Simulation summary

- SrPd2Si2 (#70): DFT (r2SCAN) Fermi-level DOS projected onto Sr 4d orbitals (per eV per Sr atom) 0.53, Fermi-level DOS projected onto Pd 4d orbitals (per eV per Pd atom) 0.29, Fermi-level DOS projected onto Si 3p orbitals (per eV per Si atom) 0.55